First-principles data

compound	symmetry	functional	result
rhombohedral AcCsSeTe	R3m	PET-OMat-S (machine-learned potential)	volume of the conventional unit cell (hexagonal axes) 516.1 Å³; number of atoms in the cell 12
cubic strontium titanium trioxide	-	PBE	cell volume (5 atoms) 61.28 Å³
tetragonal tristrontium diphosphide	I-42d	r2SCAN	volume of the unit cell (Z = 16) 2439 Å³
cubic diamond (carbon)	-	r²SCAN+rVV10	unit cell volume 45.15 Å³; number of atoms in the cell 8
cubic Gd2Po2O7	Fd-3m	r2SCAN	unit cell volume (Z = 8) 1308 Å³
tetragonal MnPCl8	I-4	PBE	volume of the unit cell 812.4 Å³; number of formula units Z 2; volume per atom 40.62 Å³
trigonal tantalum chromium gallium carbide TaCrGaC	P-3m1	PBEsol	unit cell volume 99.53 Å³; number of atoms in the cell 8; volume per atom 12.44 Å³
monoclinic Ga2In4P3As3	Cm	PET-OMat-S (machine-learned potential)	volume of the unit cell (24 atoms) 623.9 Å³
Ag2InGaS4	C2/m	r2SCAN	volume of the unit cell 354.6 Å³; number of formula units Z 2; volume per atom 22.16 Å³
orthorhombic lanthanum rhodium sulfide LaRhS3	Pnma	r²SCAN+rVV10	cell volume (Z = 4) 386.8 Å³; volume per atom 19.34 Å³
cubic ZrHfRu2 intermetallic	Fm-3m	TM	conventional cell volume (16 atoms) 270.5 Å³; volume per atom 16.91 Å³
BaZrSiO5	C2/c	PBEsol	unit cell volume 455.2 Å³; number of atoms in the cell 32; volume per atom 14.23 Å³